{"compound": "orthorhombic TiZrSrBaO₆", "space_group": "Pmmm", "method": "rigid-ion Morse (force field)", "conventional cell volume [Å³]": 134.9, "number of formula units Z": 1}